Task: estimate the DFT-r2SCAN result for Mg3MoO6 (R3, rhombohedral).
Answer: rms displacement along one axis (O, 0 K) 5.4 pm, rms displacement along one axis (O, 300 K) 7.4 pm, rms displacement along one axis (Mg, 0 K) 5.0 pm, rms displacement along one axis (Mg, 300 K) 7.4 pm, rms displacement along one axis (Mo, 0 K) 3.1 pm and rms displacement along one axis (Mo, 300 K) 5.7 pm

Q: What does DFT-r2SCAN give for a (010)-oriented surface of Se8Ti5Tl (C2/m, monoclinic) (outermost layer Se8Ti5Tl, subsurface Se8Ti5Tl)?
A: The surface energy is 0.65 J/m².

Q: What does r²SCAN+rVV10 give for C18H14N2O2 (P-1)?
A: The mean Bader charge (C) is 0.19 e, the mean Bader charge (O) is -1.16 e and the mean Bader charge (N) is -1.29 e.

Task: estimate the r²SCAN+rVV10 result for AlCd4PTe4 (F-43m, cubic).
Answer: density 4.22 g/cm³, energy above competing phases 244 meV/atom and cohesive energy 2.58 eV/atom